Computed values

compound & space group & method & mean distance from the Hg site to its 6 nearest neighbours [Å] \\
\hline
HgBi2O4 & C2/m & hybrid DFT (HSE06) & 2.831 \\